Computed values

At the r²SCAN level, Ti₂NbSi₂ [P4/mbm] shows a magnitude of the Nb quadrupole coupling constant of 2.88 MHz, a maximum niobium nuclear quadrupole resonance (NQR) frequency of 0.480 MHz, an EFG Vzz (Si) of -2.29 ×10²¹ V/m² and an EFG asymmetry parameter η at the Si site of 0.06. According to r²SCAN+rVV10 shifted to the HSE06 gap, C₈H₁₀CdClN₅O₂S₂ [P2₁] has a photon energy hν at the 1 per micron onset of direct absorption of 3.31 eV, a calculated onset–gap separation (E_onset − E_gap) of 0.04 eV, a photon energy hν at the 10 per micron onset of direct absorption of 3.51 eV, a linear absorption coefficient (direct transitions, 589 nm) of 0.00 per μm and a η_max of an ideal 0.5 μm thick solar cell (direct transitions only) of 2.2 %. At the HSE06 level, PdF2 [P3121] shows a calculated bandgap of 2.83 eV. At the r²SCAN level, LiTa₄O₈ [Cm] shows a free-carrier plasma frequency of 1.07 eV, a root-mean-square Fermi velocity of 2.03 ×10⁵ m/s, a ρ0 × λ of 91.8 ×10⁻¹⁶ Ω m², a ħω_p,min of 0.73 eV, a ħω_p (max) of 1.23 eV and a ρ0λ along the best axis of 63.4 ×10⁻¹⁶ Ω m². According to r²SCAN+rVV10 with HSE06 band edges, a lithium substitutional on cadmium (Li_{Cd}) in Mg₂HgCdSe₄ [I-42m] has a trap level Et − Ev (+/0) of 0.31 eV, a trap depth Ec − Et (+/0) of 1.67 eV, a trap level Et − Ev (0/-) of 0.40 eV and a trap depth Ec − Et (0/-) of 1.58 eV. At the r²SCAN+rVV10 level, Rb₃NpV₂Se₆ [C2/m] shows a total magnetic moment per atom of 0.67 μ_B/atom. According to r²SCAN+rVV10, bobierrite (Mg₃(PO₄)₂·8H₂O) has a volume of 8.2 Å^3/atom. According to r²SCAN, La₂ScAu₃Ga₄ [P-4m2] has a small-sphere absorption in water over the 400–700 nm range of 19 μm²/μm³ and a small-sphere absorption in water over the 700–1350 nm range of 5.5 μm²/μm³. At the r²SCAN+U level, Y₂ZnCrO₆ [P-1] shows a mean local plus induced spin moment per Cr atom of 2 μB. At the SevenNet-0 (machine-learned potential) level, In₂Ga₅As₅Sb₂ [R3m] (at 1 GPa) shows a volume of 26.7 Å^3/atom. At the r²SCAN level, Ti₃FePd₂Al₃ [P-62m] shows a free-carrier plasma frequency of 2.44 eV, a root-mean-square Fermi velocity of 2.75 ×10⁵ m/s, a ρ0 × λ of 24.3 ×10⁻¹⁶ Ω m², a ħω_p,min of 1.70 eV, a ħω_p (max) of 3.47 eV and a ρ0λ along the best axis of 12.4 ×10⁻¹⁶ Ω m². According to r²SCAN, Rh₆Al₂B [Fm-3m] has a Re εr at 633 nm wavelength of -1.3 and an imaginary part of the relative permittivity at 633 nm of 33.